## Ga$_6$As$_4$O$_{15}$ (space group P$\bar{1}$, no. 2)
DFT (r2SCAN) results
volume of the conventional unit cell (25 atoms): 355.5 Å³
volume per atom: 14.22 Å³

## V2WO7 (space group P-1)
r2SCAN+U+rVV10 results
volume of the conventional unit cell (60 atoms): 734.4 Å³

## Ca$_2$FeO$_4$ (space group C2/m, no. 12)
r2SCAN+U results
volume of the conventional unit cell: 195.7 Å³
number of formula units Z: 2
volume per atom: 13.98 Å³

## RbTlI2 (space group R-3m)
PET-OMAD-S (machine-learned potential) results
volume of the conventional unit cell (hexagonal axes, Z = 3): 531.7 Å³

## CaVO3 (space group R-3c)
MACE-MPA-0 (machine-learned potential) results
volume of the conventional unit cell (hexagonal axes, Z = 6): 339.8 Å³

## trigonal RbK₂I₃ (space group P-3m1)
vdW-DF2 results
volume of the conventional unit cell (Z = 1): 288.4 Å³

## strontium nitrate (Sr(NO$_3$)$_2$) (space group Pa$\bar{3}$, no. 205)
r2SCAN+D3 results
volume of the conventional unit cell (Z = 4): 461.5 Å³

## ReW3S7Te (space group P3m1)
rVV10 results
volume of the conventional unit cell: 234.2 Å³
number of formula units Z: 1

## WNb5 (space group P2/m)
MACE-MPA-0 (machine-learned potential) results
volume of the conventional unit cell: 107.1 Å³
number of formula units Z: 1
volume per atom: 17.85 Å³

## AlO2 (space group P-1)
r2SCAN+D3(BJ) results
volume of the conventional unit cell: 67.06 Å³
number of formula units Z: 2

## Au$_2$SbI (space group C2/m, no. 12)
r2SCAN+rVV10 results
volume of the conventional unit cell: 4408 Å³
number of formula units Z: 40

## Mg4SnTe5 (space group Imm2)
DFT (PBEsol) results
volume of the conventional unit cell: 706.9 Å³
number of atoms in the cell: 20